Computed values

1. MgGa<sub>3</sub> (#139): DFT-r2SCAN unit cell volume 285.6 Å³, number of formula units Z 4
2. In<sub>3</sub>AlSb<sub>2</sub>As<sub>2</sub> (#5): DFT (LDA) cell volume (16 atoms) 464.8 Å³
3. Fe<sub>5</sub>Rh<sub>2</sub>Pt (#139): DFT-r2SCAN cell volume 211.5 Å³, number of atoms in the cell 16
4. BaAgP (#194): DFT-r2SCAN volume of the conventional unit cell 157.0 Å³, number of formula units Z 2
5. Ta<sub>2</sub>NbV<sub>3</sub> (#166): r2SCAN-L unit-cell volume (hexagonal axes, 18 atoms) 286.5 Å³
6. Pb<sub>4</sub>TeS<sub>3</sub> (#221): revTPSS unit-cell volume 228.2 Å³, number of formula units Z 1
7. YMoB<sub>4</sub> (#55): DFT-r2SCAN volume of the unit cell 253.9 Å³, number of formula units Z 4
8. HfTaTiO<sub>6</sub> (#44): MACE-MPA-0 (machine-learned potential) conventional cell volume 185.9 Å³, number of atoms in the cell 18
9. RaTe<sub>2</sub> (#15): AM05 unit cell volume (12 atoms) 513.3 Å³
10. MgTa<sub>4</sub>Rh<sub>5</sub> (#123): SevenNet-l3i5 (machine-learned potential) unit cell volume 161.9 Å³, number of formula units Z 1
11. WMoNiRu (Pmmm): DFT-r2SCAN unit cell volume (Z = 1) 55.20 Å³, volume per atom 13.80 Å³
12. Ba<sub>4</sub>MgAgSn<sub>4</sub> (#8): MACE-MPA-0 (machine-learned potential) volume of the unit cell (20 atoms) 700.3 Å³
13. ScAl<sub>5</sub>B<sub>2</sub>N<sub>8</sub> (#156): DFT-HSE06 conventional cell volume 156.1 Å³, number of atoms in the cell 16, volume per atom 9.755 Å³
14. TlScS<sub>2</sub> (#166): r2SCAN+rVV10 volume of the unit cell (hexagonal axes, Z = 3) 274.4 Å³, volume per atom 22.87 Å³
15. Sr<sub>2</sub>BiGaO<sub>6</sub> (#87): DFT-r2SCAN cell volume V (20 atoms) 260.0 Å³
16. Cd<sub>2</sub>AuAg (#225): LDA+SOC conventional cell volume (16 atoms) 281.3 Å³
17. SrAg<sub>2</sub>In (#62): DFT-r2SCAN cell volume (16 atoms) 404.8 Å³
18. Mg<sub>3</sub>IrAu<sub>2</sub> (#123): PET-OMAD-S (machine-learned potential) unit cell volume (6 atoms) 97.77 Å³
19. In<sub>4</sub>AsN<sub>2</sub>P (#8): PET-MAD-S 1.6 (machine-learned potential) cell volume V (Z = 2) 331.7 Å³
20. Ca<sub>2</sub>N<sub>2</sub>Se (#2): DFT-r2SCAN cell volume 185.4 Å³, number of atoms in the cell 10, volume per atom 18.54 Å³
21. FeCo<sub>4</sub>Ni<sub>8</sub> (#12): DFT-r2SCAN unit-cell volume (26 atoms) 277.5 Å³
22. Al<sub>4</sub>HfO<sub>8</sub> (#12): DFT-HSE06 conventional cell volume 278.2 Å³, number of formula units Z 2, volume per atom 10.70 Å³
23. BaS2 (I4/mmm): SevenNet-l3i5+D3(BJ) (machine-learned potential) cell volume V (Z = 2) 161.9 Å³
24. Cd4TaNbN6 (C2): vdW-DF3-opt1 cell volume (24 atoms) 352.2 Å³
25. Ir<sub>3</sub>Ni<sub>3</sub>Cd<sub>2</sub> (#47): DFT-r2SCAN unit cell volume (Z = 1) 112.8 Å³
26. LaAuSe<sub>2</sub> (#58): r2SCAN+SOC volume of the conventional unit cell (Z = 2) 229.6 Å³, volume per atom 28.71 Å³
27. Hf<sub>2</sub>VSe<sub>4</sub>Te<sub>2</sub> (#12): rev-vdW-DF2 unit cell volume 450.5 Å³, number of atoms in the cell 18
28. Ag4SeF2 (I4/mmm): vdW-DF-cx cell volume (Z = 2) 282.4 Å³
29. rhabdophane-type lanthanum phosphate: DFT-r2SCAN conventional cell volume 293.2 Å³, number of formula units Z 3
30. Cs<sub>2</sub>PbO<sub>3</sub> (#63): DFT-r2SCAN unit cell volume (24 atoms) 543.4 Å³, volume per atom 22.64 Å³
31. RbKScSbTe4 (P2/m): DFT-PBEsol unit cell volume (Z = 1) 272.2 Å³
32. BaLa2H8 (Immm): DFT-r2SCAN unit cell volume (22 atoms) 287.8 Å³